orthorhombic Hf5TiCuTe2 in Amm2, No. 38; HSE06; cell volume V 365.2 Å³; number of atoms in the cell 18
TiCu2Zn in Fm-3m; r²SCAN-L; cell volume V (16 atoms) 212.1 Å³
Ni4Zn3Sn in I4/mmm; r²SCAN; cell volume V 200.2 Å³; number of formula units Z 2
tetragonal CaCo2ZrO6 in P4/mmm, No. 123; SevenNet-0 (machine-learned potential); cell volume V 104.1 Å³; number of formula units Z 1
hexagonal Nb4SiN2S in P-6m2, No. 187; r²SCAN+rVV10; cell volume V 108.1 Å³; number of atoms in the cell 8; volume per atom 13.51 Å³
ZnSbO3F in Cm; r²SCAN+rVV10; cell volume V (60 atoms) 676.2 Å³
rhombohedral LaCuO3; r²SCAN; cell volume V (hexagonal axes, Z = 6) 344.4 Å³
CuAgCdSiSe2Te2 in C2; PET-OMat-S (machine-learned potential); cell volume V (Z = 2) 440.0 Å³; volume per atom 27.50 Å³
SrSbAsO6 in P312; OFR2; cell volume V (9 atoms) 121.9 Å³
monoclinic BaSr3Pt4Te4 in C2/m, No. 12; GGA-PBEsol; cell volume V 632.0 Å³; number of formula units Z 2; volume per atom 26.33 Å³
hexagonal barium zinc oxysulfide in P63mc, No. 186; r²SCAN; cell volume V 171.8 Å³; number of atoms in the cell 8
Sr2TiSnO6 in Fm-3m; WC; cell volume V 503.3 Å³; number of formula units Z 4
tetragonal Ga2InAs2Sb in I-4m2, No. 119; PET-OMAD-S (machine-learned potential); cell volume V (Z = 2) 317.4 Å³
trigonal Cs24Pr8BiSb15O48 in P3m1, No. 156; r²SCAN; cell volume V 2246 Å³; number of atoms in the cell 96
rhombohedral Ba4Te3 in R-3m, No. 166; r²SCAN+rVV10; cell volume V (hexagonal axes, Z = 3) 1012 Å³
tetragonal Cs2BaBr4 in I-42d, No. 122; r²SCAN+rVV10; cell volume V (Z = 4) 1074 Å³; volume per atom 38.37 Å³
monoclinic LiBa24Sb6I29 in Cm, No. 8; HSEsol; cell volume V 5928 Å³; number of atoms in the cell 120
O3-lithium cobalt dioxide; r²SCAN; cell volume V (hexagonal axes) 96.79 Å³; number of atoms in the cell 12; volume per atom 8.066 Å³
tetragonal LaTaNbRu3 in I4/mmm, No. 139; GGA-PBEsol; cell volume V (Z = 4) 419.5 Å³
2H-plumbous iodide; vdW-DF3-opt2; cell volume V 125.5 Å³; number of atoms in the cell 3; volume per atom 41.84 Å³
ZnSc2Se4 in Pnma; r²SCAN; cell volume V (Z = 4) 666.1 Å³
tetragonal TiAu2 in P4/nmm, No. 129; PET-MAD-S 1.6 (machine-learned potential); cell volume V (Z = 2) 103.4 Å³
Ca4NiHf3O12 in P-1; r²SCAN; cell volume V 240.6 Å³; number of atoms in the cell 20
orthorhombic ordered Si0.5Ge0.5 in I212121, No. 24; r²SCAN; cell volume V 341.5 Å³; number of atoms in the cell 16
tetragonal ZrGa2Ge in P4/mmm, No. 123; HSE06; cell volume V (Z = 1) 69.78 Å³
orthorhombic HgZnGa3As3Se2 in Pca21, No. 29; r²SCAN+rVV10; cell volume V 944.0 Å³; number of atoms in the cell 40; volume per atom 23.60 Å³
trigonal platinum ditelluride in P-3m1, No. 164; vdW-DF-cx; cell volume V 73.44 Å³; number of formula units Z 1
LaPdCuCd in R3m; r²SCAN+SOC; cell volume V (hexagonal axes) 259.1 Å³; number of formula units Z 3
HoCsS2 in R-3m; GGA-PBEsol (remark: not the ground state); cell volume V (hexagonal axes) 333.4 Å³; number of atoms in the cell 12
tetragonal MgHgF4 in P4/mmm, No. 123; HSE06; cell volume V 73.44 Å³; number of formula units Z 1; volume per atom 12.24 Å³
ZnHfO3 in R-3; GGA-PBEsol; cell volume V (hexagonal axes) 342.3 Å³; number of atoms in the cell 30
rhombohedral ordered In1.5Ga0.5S3 in R3, No. 146; GGA-PBE; cell volume V (hexagonal axes, 30 atoms) 654.8 Å³